Calculated properties

SnRbAs (P3m1) / WC / computed band gap 0.33 eV
high-pressure clinoenstatite (MgSiO3), +5.4% shear strain between [001] and [010] / SCAN0 / computed band gap 7.79 eV [experimental value: unstrained MgSiO3 (enstatite, Pbca): band gap 8.8 eV (300 K, normal-incidence specular reflectance)]